Si3Sn (space group Pm-3m) was studied in TPSS, where its volume per atom equals 17.9 Å³/atom.